Simulation summary

compound	space group	experiment	functional	remark	result
orthorhombic PtHfSi	No. 62	-	PBEsol	-	lowest ω$_{opt}$(Γ) (< 0 if imaginary) 77.15 cm-1; linear CTE α$_{avg}$ (300 K) 7.604 ppm/°C; mean Gruneisen parameter ⟨γ⟩ (300 K) 2.001; C$_p$ at 300 K 68.94 J/(mol K); S(298.15 K) 94.14 J/(mol K)
non-crystalline Fe$_{0.67}$Co$_{0.18}$Nb$_{0.08}$P$_{0.07}$	-	-	r²SCAN	a learned potential made the glass	vibrational entropy S$_{vib}$ at 300 K 3.54 k_B per atom; zero-point energy 37.5 meV per atom
tetragonal SnHgCs$_2$Te$_4$	No. 121	-	PET-OMAD-S (machine-learned potential)	-	lowest ω$_{opt}$(Γ) (< 0 if imaginary) 30.58 cm-1; linear CTE α$_{avg}$ (300 K) 38.90 ppm/°C; linear thermal expansivity normal to the c-axis at 300 K 48.03 ppm/°C; linear thermal expansivity along c at 300 K 20.64 ppm/°C; mean Gruneisen parameter ⟨γ⟩ (300 K) 1.606; C$_p$ at 300 K 207.28 J/(mol K)
monoclinic Sn$_2$InGeTe$_4$	No. 10	-	r2SCAN+rVV10	-	ΔE$_{hull}$ 60 meV per atom; E$_{coh}$ 3.18 eV atom⁻¹; N(E$_F$) 0.37 per eV per atom; unenhanced Sommerfeld coefficient γ 6.88 mJ/(mol K²); theoretical density 6.54 g cm⁻³; formation energy per atom including spin-orbit coupling -0.216 eV atom⁻¹
tetragonal Zn$_4$Pt$_{15}$Fe	No. 123	-	r²SCAN	-	ΔE$_{hull}$ 0.0 meV per atom; E$_{coh}$ 5.14 eV atom⁻¹; N(E$_F$) 0.81 per eV per atom; unenhanced Sommerfeld coefficient γ 38.4 mJ/(mol K²); theoretical density 18.26 g cm⁻³; formation energy per atom including spin-orbit coupling -0.332 eV atom⁻¹
rhombohedral Fe$_9$WVTi	No. 160	-	PBEsol+DMFT	-	Sommerfeld coefficient γ 100.33 mJ/(mol K²)
tetragonal RhNi$_4$	No. 87	-	r²SCAN	-	ΔE$_{hull}$ 0.0 meV per atom; E$_{coh}$ 4.81 eV atom⁻¹; N(E$_F$) 1.13 per eV per atom; unenhanced Sommerfeld coefficient γ 13.30 mJ/(mol K²); theoretical density 9.92 g cm⁻³
C12H12Ag2N8Zn	P-421c	-	r2SCAN+rVV10	-	vib. entropy (50 K) 56 J/(mol K); vib. entropy (100 K) 147 J/(mol K); vib. entropy (200 K) 298 J/(mol K); vib. entropy (298 K) 420 J/(mol K); vib. entropy (600 K) 742 J/(mol K); vib. entropy (1000 K) 1068 J/(mol K)
monoclinic Ru$_2$Bi$_3$ScO$_9$	No. 12	-	PBEsol+DMFT	-	Sommerfeld coefficient γ 50.37 mJ/(mol K²)
orthorhombic CuAu	No. 59	CuAu (phase not stated): heat capacity 11.9 cal/(mol K) (298.15 K), standard entropy 19.1 cal/(mol K) (298.15 K); CuAu (ordered, face-centred tetragonal, P4/mmm): linear thermal expansion coefficient 13.3 10⁻⁶/K (293 K)	r²SCAN	-	lowest ω$_{opt}$(Γ) (< 0 if imaginary) 65.27 cm-1; linear CTE α$_{avg}$ (300 K) 15.47 ppm/°C; mean Gruneisen parameter ⟨γ⟩ (300 K) 2.472; C$_p$ at 300 K 50.32 J/(mol K); S(298.15 K) 83.04 J/(mol K)
tetragonal ZnTiHf	No. 129	-	PBEsol+DMFT	-	Sommerfeld coefficient γ 8.181 mJ/(mol K²)
non-crystalline Fe$_{0.69}$Zr$_{0.19}$Sc$_{0.12}$	-	-	r²SCAN	a learned potential made the glass	vibrational entropy S$_{vib}$ at 300 K 3.94 k_B per atom; zero-point energy 32.2 meV per atom
orthorhombic Co$_3$Si	No. 59	-	PBEsol+DMFT	-	Sommerfeld coefficient γ 35.044 mJ/(mol K²)
KNa4Ca4(AsO4)4F	I-4	-	PBEsol, quasi-harmonic to first order, at constant pressure, with the electrons' part, if any	-	isobaric heat capacity C$_p$ at 300 K (PBEsol) 612 J/(mol K)
monoclinic Ir$_2$Ni$_8$Co	No. 12	-	r²SCAN	-	ΔE$_{hull}$ 27 meV per atom; E$_{coh}$ 5.10 eV atom⁻¹; N(E$_F$) 1.01 per eV per atom; unenhanced Sommerfeld coefficient γ 26.2 mJ/(mol K²); theoretical density 12.13 g cm⁻³; formation energy per atom including spin-orbit coupling 0.010 eV atom⁻¹
tetragonal CuTiGeSi	No. 129	-	r²SCAN	-	ΔE$_{hull}$ 41 meV per atom; E$_{coh}$ 4.67 eV atom⁻¹; N(E$_F$) 0.48 per eV per atom; unenhanced Sommerfeld coefficient γ 4.52 mJ/(mol K²); theoretical density 6.21 g cm⁻³
rhombohedral ScY$_2$LaSe$_6$	No. 146	-	r2SCAN+rVV10	-	C$_v$(50 K) 97 J/(mol K); C$_v$(100 K) 181 J/(mol K); C$_v$(200 K) 228 J/(mol K); C$_v$(298 K) 239 J/(mol K); C$_v$(600 K) 247 J/(mol K); C$_v$(1000 K) 249 J/(mol K)
orthorhombic diiron carbide (Fe2C)	No. 58	-	PBEsol+DMFT	-	Sommerfeld coefficient γ 39.90 mJ/(mol K²)
orthorhombic PtSr$_2$H$_6$	No. 64	-	r²SCAN	-	vib. entropy (50 K) 24.3 J/(mol K); vib. entropy (100 K) 61.2 J/(mol K); vib. entropy (200 K) 113.4 J/(mol K); vib. entropy (298 K) 153.9 J/(mol K); vib. entropy (600 K) 253.8 J/(mol K); vib. entropy (1000 K) 349.2 J/(mol K)
Hf2ZnGe	P21/m	-	r²SCAN	-	ΔE$_{hull}$ 30 meV per atom; E$_{coh}$ 5.07 eV atom⁻¹; N(E$_F$) 0.48 per eV per atom; unenhanced Sommerfeld coefficient γ 4.52 mJ/(mol K²); theoretical density 11.34 g cm⁻³; formation energy per atom including spin-orbit coupling -0.551 eV atom⁻¹
monoclinic Cs$_2$GeSe$_3$	No. 12	-	r2SCAN+rVV10, quasi-harmonic to first order, at constant pressure, with the electrons' part, if any	-	heat capacity at constant pressure at 300 K (r2SCAN) 148.2 J/(mol K)
cubic CrMoWNb	No. 216	-	r²SCAN	-	ΔE$_{hull}$ 130 meV per atom; E$_{coh}$ 5.83 eV atom⁻¹; N(E$_F$) 0.58 per eV per atom; unenhanced Sommerfeld coefficient γ 5.44 mJ/(mol K²); theoretical density 11.6 g cm⁻³; formation energy per atom including spin-orbit coupling 0.056 eV atom⁻¹
cubic zirconium disulfide (ZrS2)	No. 227	ZrS2 (P-3m1): linear thermal expansion coefficient 11.7 10⁻⁶/K (300 to 1273 K), heat capacity 68.8 J/(mol K) (298 K), standard entropy 18.7 cal/(mol K) (298 K)	PET-OMAD-S (machine-learned potential)	-	linear CTE α$_{avg}$ (300 K) 7.786 ppm/°C; mean Gruneisen parameter ⟨γ⟩ (300 K) 0.582; C$_p$ at 300 K 68.19 J/(mol K); S(298.15 K) 86.85 J/(mol K)
monoclinic K$_2$C$_2$O$_4$·H$_2$O	No. 15	-	r²SCAN	-	vib. entropy (50 K) 25 J/(mol K); vib. entropy (100 K) 77 J/(mol K); vib. entropy (200 K) 161 J/(mol K); vib. entropy (298 K) 222 J/(mol K); vib. entropy (600 K) 355 J/(mol K); vib. entropy (1000 K) 472 J/(mol K)